Computed values

DFT (PBEsol) predicts that orthorhombic PbGe2Si5 (Pmm2, No. 25) (at 8 GPa) (remark: doubtful) has a n(589 nm) of 5.074 and an extinction coefficient κ (λ = 589 nm) of 0.754.
r2SCAN meta-GGA gives PtAgB (R-3m) a Pt 5d contribution to N(EF) in states per eV per Pt atom of 0.058, an Ag 4d contribution to N(EF) in states per eV per Ag atom of 0.014 and a B 2p contribution to N(EF) in states per eV per B atom of 0.044.
r²SCAN+rVV10 predicts that Pna21 MgGeN2(100) on P42/mcm AgTaF6(102) has an interface separation energy of 1.37 J/m², a shortest nearest-neighbour distance across the interface of 1.96 angstrom and a potential step due to the interface dipole of -2.00 eV.
HSE06 hybrid DFT predicts that trigonal Tl2WO4 (P-3m1, No. 164) has a clamped-ion dielectric permittivity ε(∞) of 3.83, an index of refraction (n) of 1.96, an optical birefringence of 0.011, a below-gap reflectance of 0.105 and an electronic polarizability of 16.2 Å³ per formula unit. Measurements on Tl2WO4 (phase not stated) find a refractive index of 2.08 (at 589 nm).
G0W0 from r²SCAN predicts that monoclinic FeMoO4 (P2/c, No. 13) (start: r²SCAN) has a spin splitting of the conduction band edge (r2SCAN+G0W0) of 0.00 eV and a spin splitting ΔE_VBM (G₀W₀/r²SCAN) of 0.00 eV.
r2SCAN meta-GGA gives monoclinic Na3LaBi2S6 (C2/m, No. 12) a calculated bandgap of 2.63 eV.
HSE06 hybrid DFT predicts that the F_{i} defect in amorphous Si36.36O45.45N18.18 (remark: this method missed its lab check in oxides; a learned potential made the glass; HSE06 spreads holes too much in silica; only 3 of 6 sites gave a value) has a standard deviation of the site distribution of vertical levels for the 0 to -1 transition, referenced to the valence band top of 0.63 eV.
PBEsol+D3(BJ) gives tetragonal Cs2RbTlCl4 (I4/mmm, No. 139) (remark: doubtful: it includes the strain energy of another functional's geometry) an alloy formation enthalpy from the I4/mmm parent compounds Rb3TlCl4 and Cs3TlCl4 of 11.52 meV per atom.
r2SCAN meta-GGA gives the (110) surface of Cs2Ni3S4 (Fmmm) (10.1 Å film) a largest atomic spin magnetic moment of 0.730 μB.
r²SCAN and r²SCAN+rVV10 predicts that zinc-blende CdSe (remark: signs depend on the cell's orientation) has a clamped-ion electro-optic coefficient r41 of -3.27 pm/V.
DFT (PBEsol) predicts that Pd4HgO8 (R-3m) (on the lattice of Pd4ZnO8) has a DOS within ~0.4 eV of EF of 0.635 states/eV per atom.
r2SCAN meta-GGA gives CuAu-ordered GaAs0.5P0.5 an effective mass of electrons in the (001) plane of 0.41 m₀ and an effective mass of electrons along the crystallographic c axis of 0.24 m₀.
r2SCAN meta-GGA predicts that the (001) facet of tetragonal ScWC2 (I41/amd, No. 141) has a workfunction of 3.75 eV.
r2SCAN meta-GGA gives orthorhombic BeSnN2 (Pna21, No. 33) a C44 of 99.9 GPa, a C55 of 88.4 GPa and a C66 of 106 GPa.
r²SCAN+rVV10 shifted to the HSE06 gap predicts that triclinic C12H12I3N2Sb (P-1, No. 2) has a static index of refraction (electronic only) of 2.04, a clamped-ion dielectric permittivity ε(∞) of 4.15, a n(589 nm) of 2.17, a birefringence in the long-wavelength limit of 0.222, a birefringence value (Δn) at λ = 589 nm of 0.307 and a V-number of 9.1.
HSE06 hybrid DFT predicts that the (110) facet of orthorhombic La2NiO4 (Cmce, No. 64) (outermost layer half a layer of Ni, subsurface La, from the bulk band edges) has an E_vac − E_CBM of 0.25 eV.